Calculated properties

C32H16CuF12N8Sb2 (No. 2) by r²SCAN+rVV10 => nearest neighbours (C–H) 1.08 Å, nearest neighbours (C–N) 1.32 Å, nearest neighbours (C–C) 1.38 Å, nearest neighbours (Sb–F) 1.88 Å, nearest neighbours (Cu–N) 1.93 Å
Cu2Pd5Ti (No. 55) by r2SCAN meta-GGA => formation energy -0.35 eV/atom
AgRaS3Yb (No. 12) by r2SCAN meta-GGA => magnetisation 0.074 T, spin polarisation at Fermi level -70 %
Ba2ZnIn2 (C2/m) by r2SCAN meta-GGA => formation energy -0.46 eV/atom
AuFeSb6 (No. 12) by r²SCAN+rVV10 => states at the Fermi level 0.36 per eV per atom
GeNi2 (No. 194), nickel 2p core state, reference: NiAl, in space group 221 by r2SCAN meta-GGA => binding energy from the Fermi level 852.48 eV, binding energy shift -0.32 eV, initial state part of the shift -0.17 eV, screening part of the shift -0.15 eV
2H-WSe2 (P63/mmc), interstitial H next to interstitial H by r2SCAN meta-GGA => metastable transition level above valence band (+2/+1) 0.60 eV
MgZrSb (P4/nmm) by MS-B86bl => density of states within about 0.2 eV of the Fermi level 0.311 states/eV per atom